formula	space group	system	theory	remark	result
Rb2Ni2PdS4	#69	-	r²SCAN	-	volume 23.1 Å³/atom
RbRhPuS3	#11	-	r2SCAN+rVV10	-	states at the Fermi level 0.58 per eV per atom
K4B10O15(OH)4	#15	vacancy on the O sublattice, at (0.02, 0.21, 0.63), Wyckoff 8f, defect E_form minimized over allowed chemical potentials	r2SCAN with HSE06 band edges	further charges may be stable	formation energy with Fermi level at valence band top (charge +2) -3.58 eV; formation energy with Fermi level at valence band top (charge +1) 1.06 eV; formation energy with Fermi level at valence band top (charge 0) 4.07 eV
Rb3SmEr2S6	#12	-	r2SCAN+rVV10	-	mean Bader charge (Rb) 0.80 e; mean Bader charge (Sm) 1.96 e; mean Bader charge (Er) 1.98 e; mean Bader charge (S) -1.38 e
NaSr2TeO6	#14	-	HSE06	-	calculated least direct gap 0.82 eV
InBS2	#166	-	r²SCAN	-	mean Bader charge (In) 0.67 e; mean Bader charge (B) 1.63 e; mean Bader charge (S) -1.15 e
LaPtAg	#62	-	r²SCAN	-	field gradient Vzz (La) -4.53 ×10²¹ V/m²; field gradient's asymmetry (La) 0.57; quadrupole coupling size (La) 22.6 MHz; highest NQR line (La) 4.67 MHz; field gradient Vzz (Ag) -2.47 ×10²¹ V/m²
La2PdAu3Sn2	#156	-	r²SCAN	-	plasma frequency 3.92 eV; rms Fermi velocity 4.81 ×10⁵ m/s; resistivity times mean free path 18.1 ×10⁻¹⁶ Ω m²; lowest plasma frequency 2.24 eV; highest plasma frequency 4.53 eV; resistivity times mean free path along best axis 14.1 ×10⁻¹⁶ Ω m²
Cs3MnH5	#140	-	r²SCAN	-	mean phonon frequency (Cs) 49 cm-1; mean phonon frequency (Mn) 125 cm-1; mean phonon frequency (H) 701 cm-1
Zr3O3N2	Cm	electrons	HSE06+SOC	-	Seebeck coefficient at 300 K (doping 1e+18 per cm³) -564 μV/K; Seebeck coefficient at 300 K (doping 1e+19 per cm³) -366 μV/K; Seebeck coefficient at 300 K (doping 1e+20 per cm³) -180 μV/K; Seebeck coefficient at 300 K (doping 1e+21 per cm³) -40 μV/K
V4GaGeN2	#187	-	r²SCAN	-	mean field temperature 377 K; magnon bandwidth 367 meV
gittinsite (CaZrSi2O7)	-	neutral vacancy on the Ca sublattice, Ca-rich conditions	r²SCAN	-	formation energy 11.33 eV